Computed values

| formula | space group | case | theory | acceptor level (0/−) above Ev [eV] | acceptor level (0/−) below Ec [eV] |
|---|---|---|---|---|---|
| In2AsP | P-4m2 | Mg on In's site | r2SCAN+rVV10 with HSE06 band edges | 0.02 | 0.86 |